DFT-PBEsol gives Zr2SnN (No. 194) a conventional cell volume (8 atoms) of 135.0 Å³.

DFT-r2SCAN predicts that fcc Sr has a unit cell volume of 226.8 Å³ and a number of atoms in the cell of 4.